DFT (r2SCAN) gives CsC4O2N2H3S (C2/m) an energy above hull of 74 meV/atom, a cohesive energy of 4.93 eV/atom and a density of 2.50 g/cm³.

DFT (r2SCAN) predicts that 8H-ZnS (P63mc) has an energy above hull of 0.0 meV/atom, a cohesive energy of 3.19 eV/atom and a density of 4.13 g/cm³. Measurements on ZnS (phase not stated) find a cohesive energy of 3.18 eV per atom (heats of formation). Measurements on ZnS (wurtzite, P63mc) find a density of 4.1 g/cm³ (synthetic).

DFT (r2SCAN) predicts that RbHg2O2 (P-1) has an energy above hull of 43 meV/atom, a cohesive energy of 2.17 eV/atom, a density of 7.58 g/cm³ and a formation energy with spin-orbit coupling of -0.708 eV/atom.

r2SCAN+U+rVV10 gives Br2Cl6MoTl3 (P-1) an energy above hull of 70 meV/atom, a density of 5.40 g/cm³ and a formation energy with spin-orbit coupling of -0.968 eV/atom.

DFT (r2SCAN) predicts that Ho3Co11B4 (P6/mmm) has an energy above hull of 33 meV/atom, a density of 9.39 g/cm³ and a net moment without 4f moments of 10.40 μB per formula unit.

DFT (r2SCAN) predicts that F2Zn (P42/nmc) has an energy above hull of 64 meV/atom, a cohesive energy of 3.60 eV/atom and a density of 5.15 g/cm³. When F2Zn (P42/mnm) is measured, the cohesive energy is 244.8 kcal/mol, or 3.539 eV per atom. When F2Zn (tetragonal, P42/mnm) is measured, the density is 4.84 g/cm³.

DFT (r2SCAN) predicts that AsBrF3Rb (P-1) has an energy above hull of 0.0 meV/atom, a cohesive energy of 3.48 eV/atom and a density of 3.74 g/cm³.

r2SCAN+rVV10 gives BaGa2I4 (C2/m) an energy above hull of 140 meV/atom, a cohesive energy of 2.99 eV/atom, a density of 4.38 g/cm³ and a formation energy with spin-orbit coupling of -0.958 eV/atom.

r2SCAN+U predicts that AgCu2F9K3 (P-1) has an energy above hull of 20 meV/atom and a density of 4.11 g/cm³.

r2SCAN+rVV10 predicts that KCeHg2Br8 (P-1) has an energy above hull of 77 meV/atom, a cohesive energy of 2.82 eV/atom, a density of 4.90 g/cm³ and a formation energy with spin-orbit coupling of -1.262 eV/atom.

r2SCAN+rVV10 predicts that Br12Ca3Cs4Sr (Im-3m) has an energy above hull of 15 meV/atom, a cohesive energy of 3.73 eV/atom and a density of 3.77 g/cm³.

DFT (r2SCAN) gives CdCsCuO2 (P2/c) an energy above hull of 46 meV/atom, a cohesive energy of 3.37 eV/atom and a density of 5.73 g/cm³.

DFT (r2SCAN) predicts that BaCrLi3N3 (R-3) has an energy above hull of 54 meV/atom, a cohesive energy of 3.84 eV/atom and a density of 4.21 g/cm³.

r2SCAN+U gives K2Np2O7Sr (I4/mmm) an energy above hull of 48 meV/atom and a density of 6.09 g/cm³.

r2SCAN+rVV10 gives C11H10N2O3 (P21/m) an energy above hull of 284 meV/atom, a cohesive energy of 5.03 eV/atom and a density of 1.50 g/cm³.

r2SCAN+rVV10 predicts that C12H12BrP (C2/m) has an energy above hull of 174 meV/atom, a cohesive energy of 4.86 eV/atom and a density of 1.57 g/cm³.

r2SCAN+U+rVV10 gives Br6K3Ti (P21/c) an energy above hull of 0.0 meV/atom and a density of 3.31 g/cm³.

DFT (r2SCAN) gives AlNiS2 (I212121) an energy above hull of 52 meV/atom, a cohesive energy of 4.40 eV/atom and a density of 3.50 g/cm³.

r2SCAN+rVV10 gives As2SSe2 (C2/m) an energy above hull of 36 meV/atom, a cohesive energy of 3.04 eV/atom and a density of 4.76 g/cm³.

r2SCAN+rVV10 predicts that CaCl8Li2Th (P-1) has an energy above hull of 74 meV/atom, a cohesive energy of 4.27 eV/atom, a density of 2.93 g/cm³ and a formation energy with spin-orbit coupling of -2.415 eV/atom.

r2SCAN+U gives CaFeO5Si (C2/c) an energy above hull of 82 meV/atom and a density of 3.81 g/cm³.

r2SCAN+rVV10 predicts that Bi2Rb3Se6U (C2/m) has an energy above hull of 9 meV/atom, a cohesive energy of 3.64 eV/atom, a density of 6.01 g/cm³ and a formation energy with spin-orbit coupling of -1.098 eV/atom.

r2SCAN+U+rVV10 gives Cl8CrRbSn2 (P-1) an energy above hull of 23 meV/atom, a density of 3.28 g/cm³ and a formation energy with spin-orbit coupling of -1.421 eV/atom.

r2SCAN+rVV10 predicts that C15H16N4O2 (P-1) has an energy above hull of 168 meV/atom, a cohesive energy of 4.97 eV/atom and a density of 1.47 g/cm³.

DFT (r2SCAN) predicts that Ho2N4U (Pbam) (remark: 4f levels left out) has an energy above hull of 0.0 meV/atom and a density of 10.63 g/cm³.

r2SCAN+U+rVV10 gives Br6CsLaNi (P312) an energy above hull of 111 meV/atom and a density of 3.83 g/cm³.

DFT (r2SCAN) gives H5ScSr (C2/c) an energy above hull of 26 meV/atom, a cohesive energy of 3.10 eV/atom and a density of 2.91 g/cm³.

r2SCAN+rVV10 predicts that BiMnSn2Te5 (P21) has an energy above hull of 88 meV/atom, a cohesive energy of 3.08 eV/atom, a density of 6.63 g/cm³ and a formation energy with spin-orbit coupling of -0.221 eV/atom.

r2SCAN+rVV10 predicts that BaEr2Se4 (Pnma) (remark: 4f levels left out) has an energy above hull of 0.0 meV/atom and a density of 6.68 g/cm³. In the lab, it shows a density of 6.48 g/cm³ (CaFe2O4 type, pycnometric).

DFT (r2SCAN) gives N3NbSr3 (P63/m) an energy above hull of 80 meV/atom, a cohesive energy of 4.77 eV/atom and a density of 4.46 g/cm³.

DFT (r2SCAN) predicts that Na3O2S2V (Pbca) has an energy above hull of 0.0 meV/atom, a cohesive energy of 4.28 eV/atom and a density of 2.38 g/cm³.

r2SCAN+U predicts that C2CuK2O6 (Fdd2) has an energy above hull of 0.0 meV/atom and a density of 2.82 g/cm³. When C2CuK2O6 (Fdd2) is measured, the density is 2.79 g/cm³ (single crystal).